DFT results

formula & symmetry & theory & formation energy [eV/atom] & experiment \\
\hline
AgGaSe$_{2}$ (silver selenogallate) & Amm2, No. 38 & DFT-r2SCAN & -0.28 & AgGaSe2 (I-42d): formation enthalpy -239.4 kJ/mol (298 K, EMF) \\